MnP-type molybdenum monoarsenide in No. 62 by DFT-r2SCAN -> density 8.72 g/cm³, energy above competing phases 44 meV/atom, cohesive energy 4.52 eV/atom, states at Fermi level 0.51 per eV per atom
neodymium oxyhydride in No. 62 by DFT-r2SCAN -> density 7.27 g/cm³, energy above competing phases 12 meV/atom
KBr2Cl in Pnma by r2SCAN+rVV10 -> density 3.24 g/cm³, energy above competing phases 21 meV/atom, cohesive energy 2.44 eV/atom
wurtzite lithium fluoride in No. 186 by DFT-r2SCAN -> density 2.19 g/cm³, energy above competing phases 32 meV/atom, cohesive energy 4.37 eV/atom [lab value: LiF (Fm-3m): density = 2.639 g/cm³ (298 K, given as specific gravity), cohesive energy = 854.33 kJ/mol (298.15 K, atomisation enthalpy at 298 K)]
Hf2AuH2 in No. 139 by DFT-r2SCAN -> density 14.24 g/cm³, energy above competing phases 53 meV/atom, cohesive energy 4.66 eV/atom, states at Fermi level 0.55 per eV per atom
Ti2Fe2Co5Al5 in No. 166 by DFT-r2SCAN -> density 6.47 g/cm³, energy above competing phases 26 meV/atom, cohesive energy 4.78 eV/atom, states at Fermi level 0.14 per eV per atom
potassium manganese chloride in No. 62 by r2SCAN+U+rVV10 -> density 2.79 g/cm³, energy above competing phases -29 meV/atom [lab value: KMnCl3 (tetragonal perovskite): density = 2.67 g/cm³ (flotation in toluene)]
TbTl7 in No. 123 by DFT-r2SCAN -> density 11.63 g/cm³, states at Fermi level 0.521 per eV per atom
GeH in P63/mmc by vdW-DF3-opt2 -> density 2.88 g/cm³, energy above competing phases 143 meV/atom
Na2NiAlO4 in No. 2 by r2SCAN+U -> density 4.23 g/cm³, energy above competing phases 13 meV/atom
bismuth antimonide in No. 166 by DFT-r2SCAN -> density 8.00 g/cm³, energy above competing phases 27 meV/atom, cohesive energy 2.40 eV/atom, states at Fermi level 0.09 per eV per atom [lab value: density = 8.392 g/cm³ (284.15 K, specific gravity of Bi-Sb alloy)]
CaPd2In in No. 225 by DFT-PBE -> density 7.79 g/cm³, energy above competing phases 9 meV/atom, cohesive energy 3.56 eV/atom, states at Fermi level 0.50 per eV per atom
Co2Pt8Ge in No. 123 by DFT-r2SCAN -> density 17.44 g/cm³, cohesive energy 5.50 eV/atom
AsN3S20Cl4 in P1 by r2SCAN+D4 -> density 1.94 g/cm³
Ba2PbNbO6 in No. 225 by DFT-r2SCAN -> density 7.12 g/cm³, cohesive energy 5.64 eV/atom, states at Fermi level 0.197 per eV per atom
ZnMoO4 in I-4, no spin by DFT-r2SCAN -> density 2.50 g/cm³, cohesive energy 5.02 eV/atom [lab value: ZnMoO4 (P-1): density = 4.34 g/cm³]
Y2MnFeO6 in No. 14 by r2SCAN+U -> density 5.65 g/cm³
YInTeO6 in P321 by DFT-r2SCAN -> density 6.04 g/cm³, energy above competing phases -14 meV/atom, cohesive energy 5.07 eV/atom
Cs2TlSbI6 in No. 148 by r2SCAN+rVV10 -> density 4.76 g/cm³, energy above competing phases 33 meV/atom, cohesive energy 2.56 eV/atom
LiNbWO6 in No. 143 by DFT-r2SCAN -> density 6.44 g/cm³, energy above competing phases 35 meV/atom, cohesive energy 6.22 eV/atom
BPS4 in I222 by r2SCAN+D4 -> density 2.14 g/cm³ [lab value: density = 1.98 g/cm³ (α, orthorhombic, experimental, not X-ray)]
zinc silicate in No. 121 by DFT-r2SCAN -> density 4.31 g/cm³, energy above competing phases 30 meV/atom, cohesive energy 4.94 eV/atom [lab value: Zn2SiO4 (willemite, R-3): density = 4 g/cm³ (specific gravity)]
ZrSb2S5 in No. 12 by r2SCAN+rVV10 -> density 4.03 g/cm³, cohesive energy 4.18 eV/atom
NaNbF6 in Fm-3m by DFT-PBE -> density 2.48 g/cm³, energy above competing phases -95 meV/atom, cohesive energy 5.03 eV/atom